1. Nb₂MoC₃ in P6₃/mmc: r2SCAN meta-GGA volume 10.9 Å³/atom
2. NaAgI₂ in I4₁/amd: HSE06 hybrid DFT calculated least direct gap 3.85 eV